LiCuO (I4/mmm) by PET-OMAD-S (machine-learned potential) -> unit cell volume (Z = 8) 267.4 Å³
CuHg<sub>2</sub>AlSe<sub>4</sub> (I-4) by r²SCANh -> unit cell volume (16 atoms) 401.3 Å³